Simulation summary

- Hf1 N2 Sr1 in I-42d: r²SCAN hole effective mass mh* in the (001) plane 1.1 m₀, hole effective mass along the c axis 5.6 m₀
- Fe3 O14 P4 in P1: r2SCAN+U [10−1] hole mass 14 m₀
- NaTlNpCl5 in C2/c: r2SCAN+rVV10 hole mass 4° off the c-axis 5.2 m₀, hole effective mass mh* at 4° from the (100) normal 34 m₀
- xenotime terbium phosphate: r²SCAN hole effective mass mh* in the (001) plane 2.4 m₀, hole effective mass along the c axis 8.3 m₀
- trigonal cesium antimony chloride in P-3m1: r2SCAN+rVV10 hole effective mass mh* in the (001) plane 1.4 m₀, hole effective mass along the c axis 0.52 m₀
- Mg6NiCrO8 in P4/mmm: r2SCAN+U hole effective mass mh* in the (001) plane 8.2 m₀, hole effective mass along the c axis 0.44 m₀
- Cl3 Li1 V1 in C2/m: r2SCAN+U hole effective mass along a 14 m₀, hole effective mass mh* normal to the (001) plane 15 m₀, b-axis hole effective mass 42 m₀
- Al2 Cr1 Li2 O8 Sb1 in Cm: r2SCAN+U b-axis hole effective mass 2.0 m₀
- Ruddlesden-Popper SrLa2Al2O7: r²SCAN hole effective mass mh* in the (001) plane 1.2 m₀, hole effective mass along the c axis 43 m₀
- Na3Mg2RuO6 in C2/m: r²SCAN m* of holes at 5° from the a-axis 1.8 m₀, effective mass of holes at 5° to the ab-plane normal 7.2 m₀, b-axis hole effective mass 14 m₀
- As1 Cs1 Sn1 in C2/m: r2SCAN+rVV10 m* of holes at 9° from the a-axis 0.023 m₀, effective mass of holes at 9° to the ab-plane normal 0.50 m₀, b-axis hole effective mass 0.72 m₀
- F6 Mn4 O1 in P42/nmc: r2SCAN+U hole effective mass mh* in the (001) plane 5.8 m₀, hole effective mass along the c axis 9.8 m₀
- Cl3 Cu3 Gd1 H6 O6 in P-3m1: r²SCAN hole effective mass mh* in the (001) plane 37 m₀, hole effective mass along the c axis 46 m₀
- Al1 Cl4 Rb1 in Pnma: r2SCAN+rVV10 b-axis hole effective mass 1.9 m₀, hole effective mass along the c axis 12 m₀, hole effective mass along a 36 m₀
- Br3 Cd1 In1 in Pnma: r2SCAN+rVV10 hole effective mass along a 0.72 m₀, b-axis hole effective mass 1.2 m₀, hole effective mass along the c axis 5.8 m₀
- Cl8 Li2 Rb1 Ru1 in P-1: r2SCAN+rVV10 b-axis hole effective mass 0.69 m₀, hole effective mass at 14° from [101] 14 m₀
- O6 Pd1 Rb2 Tl2 in C2/m: r²SCAN b-axis hole effective mass 1.7 m₀, m* of holes at 16° from the a-axis 2.1 m₀, effective mass of holes at 16° to the ab-plane normal 5.6 m₀
- O11 Sm2 Te4 in C2/c: r²SCAN effective mass of holes at 4° to the ab-plane normal 1.1 m₀, b-axis hole effective mass 3.4 m₀, m* of holes at 4° from the a-axis 5.2 m₀
- Li5SbS4 in Immm: r²SCAN hole effective mass along a 0.31 m₀, b-axis hole effective mass 0.41 m₀
- Ag1 O4 Se1 Tl1 in I-4: r²SCAN hole effective mass mh* in the (001) plane 1.4 m₀, hole effective mass along the c axis 4.4 m₀
- Ge2 S1 Se2 Sn1 in Cmc21: r2SCAN+rVV10 hole effective mass along a 0.48 m₀, hole effective mass along the c axis 1.1 m₀, b-axis hole effective mass 1.1 m₀
- 6H-perovskite Ba3YRu2O9: r²SCAN hole effective mass mh* in the (001) plane 3.1 m₀
- VS3O9 in Cc: r2SCAN+U hole effective mass mh* at 10° from the (100) normal 32 m₀
- Cm2O2(CO3) in Cmcm: r²SCAN b-axis hole effective mass 9.3 m₀, hole effective mass along the c axis 11 m₀, hole effective mass along a 16 m₀